Simulation summary

- Y3PdAg2 (P-3m1): PBEsol (remark: doubtful) unscreened plasma energy in the basal plane 4.876 eV